Computed values

When Pu$_{2}$Zn$_{17}$ (#166) is calculated with r2SCAN, the elastic constant (C11) is 171 GPa, the elastic constant (C12) is 56.1 GPa, the elastic constant (C13) is 46.3 GPa, the elastic constant (C33) is 178 GPa, the elastic constant (C44) is 58.4 GPa and the elastic constant (C14) is -2.3 GPa.
When K2ZnTe2 (Ibam) is calculated with r2SCAN+rVV10, the elastic constant (C44) is 4.5 GPa, the elastic constant (C55) is 9.9 GPa and the elastic constant (C66) is 7.1 GPa.